Rb3Ti3O(PO4)3(P2O7) (Pca21) was studied in revPBE+D3, where its unit cell volume equals 1742 Å³ and its number of formula units Z equals 4.
monoclinic Mn2Ca2C2N (C2/m, no. 12) was studied in DFT (r2SCAN), where its unit-cell volume (14 atoms) equals 189.4 Å³.
cubic cesium potassium antimonide was studied in AM05, where its volume of the unit cell (Z = 4) equals 649.2 Å³.
Within PET-OMat-S (machine-learned potential), MgP2Mo2O10 (P1) is found to have a volume of the conventional unit cell of 193.8 Å³ and a number of atoms in the cell of 15.
Within PET-OMat-S (machine-learned potential), hexagonal Na3Ca3Sb2Bi (P-62m, no. 189) is found to have a unit cell volume (9 atoms) of 268.6 Å³ and a volume per atom of 29.84 Å³.
Within DFT-PBEsol, tetragonal PtRhCo8 (P4/m, no. 83) is found to have a cell volume V (10 atoms) of 113.4 Å³.
Within DFT (r2SCAN), monoclinic NaSbO2 (sodium antimonite) (C2/c, no. 15) is found to have a conventional cell volume of 247.4 Å³ and a number of atoms in the cell of 16.
cubic BaNaHO (F-43m, no. 216) was studied in r2SCAN+rVV10, where its volume of the unit cell (64 atoms) equals 1176 Å³ and its volume per atom equals 18.38 Å³.
Within HSE12s, orthorhombic ZnCu2Au6 (Fmmm, no. 69) (remark: doubtful: it relaxed to a cell whose proportions differ from the given one's by over 8%) is found to have a unit cell volume of 578.4 Å³ and a number of formula units Z of 4.
Within r2SCAN+rVV10, monoclinic HgPdSr2 (P21/m, no. 11) is found to have a unit cell volume (8 atoms) of 238.6 Å³.
Within r2SCAN+rVV10, SbTeSe3 (P21/m) is found to have a unit cell volume (10 atoms) of 298.2 Å³.
Within DFT (r2SCAN), orthorhombic Ag2Sr2AsPO8 (Amm2, no. 38) is found to have a cell volume (Z = 2) of 409.6 Å³ and a volume per atom of 14.63 Å³.
Within r2SCAN+rVV10, orthorhombic Bi2ZnMgNa2 (Ibam, no. 72) is found to have a conventional cell volume (24 atoms) of 643.7 Å³.
RbKMnCl4 (P21/m) was studied in r2SCAN+U+rVV10, where its unit cell volume (Z = 2) equals 420.1 Å³ and its volume per atom equals 30.01 Å³.
Within EAM (force field), bcc tantalum is found to have a volume of the conventional unit cell (2 atoms) of 36.02 Å³ and a volume per atom of 18.01 Å³.
orthorhombic RhLaS3 (Cmcm, no. 63) was studied in DFT (r2SCAN), where its volume of the unit cell (20 atoms) equals 390.0 Å³.
Within PBEsol+D3, triclinic AlGaMgSe2STe (P1, no. 1) is found to have a conventional cell volume (7 atoms) of 176.3 Å³ and a volume per atom of 25.19 Å³.
monoclinic Cr3Rb3TeS5 (Cm, no. 8) was studied in hybrid DFT (HSE06), where its volume of the conventional unit cell (24 atoms) equals 555.3 Å³.
rhombohedral AlRuBiLaO6 (R3, no. 146) was studied in MACE-MPA-0 (machine-learned potential), where its unit-cell volume (hexagonal axes) equals 362.4 Å³ and its number of formula units Z equals 3.
InAl6P7 (Imm2) was studied in DFT (LDA), where its cell volume equals 577.3 Å³, its number of atoms in the cell equals 28 and its volume per atom equals 20.62 Å³.
tetragonal Ru2ScSrGe2 (P4mm, no. 99) was studied in DFT-PBEsol, where its conventional cell volume (Z = 1) equals 123.9 Å³ and its volume per atom equals 20.65 Å³.
Au (gold) was studied in DFT-PBE, where its unit cell volume equals 72.65 Å³ and its number of atoms in the cell equals 4.
rhombohedral GaInO3 (R-3, no. 148) was studied in DFT (r2SCAN), where its unit cell volume (hexagonal axes, Z = 6) equals 333.9 Å³ and its volume per atom equals 11.13 Å³.
cubic potassium tantalate was studied in PW91, where its cell volume V (Z = 1) equals 64.68 Å³.
cubic YK2O6Cl (Fm-3m, no. 225) was studied in MACE-MPA-0 (machine-learned potential), where its cell volume V equals 525.7 Å³ and its number of atoms in the cell equals 40.
orthorhombic SnTiSrBaO6 (Pmmm, no. 47) was studied in DFT-PBEsol, where its unit cell volume (10 atoms) equals 130.0 Å³.
Within PET-OMAD-S+D3(BJ) (machine-learned potential), wurtzite cadmium sulfide (P63mc, no. 186) is found to have a unit cell volume (4 atoms) of 96.16 Å³.
Within LAK, monoclinic Ti3ZrSi4 (Pm, no. 6) is found to have a cell volume of 126.2 Å³ and a number of atoms in the cell of 8.
Within rev-vdW-DF2, rhombohedral SbAs4 (R-3m, no. 166) is found to have a unit cell volume (hexagonal axes) of 329.7 Å³, a number of formula units Z of 3 and a volume per atom of 21.98 Å³.
tetragonal Cr5Ta4Ti (P4/mmm, no. 123) was studied in r2SCAN-L, where its unit cell volume equals 145.6 Å³ and its number of formula units Z equals 1.
beta-zirconium nitride bromide was studied in r2SCAN+rVV10, where its cell volume V (hexagonal axes) equals 337.0 Å³ and its number of atoms in the cell equals 18.
Within PET-OMat-S (machine-learned potential), orthorhombic AgPtLa2Mg4 (Amm2, no. 38) is found to have a unit cell volume (16 atoms) of 391.4 Å³ and a volume per atom of 24.47 Å³.